BaPd2P4 (I4/mmm); BEEF-vdW; conventional cell volume: 288.0 Å³; number of atoms in the cell: 14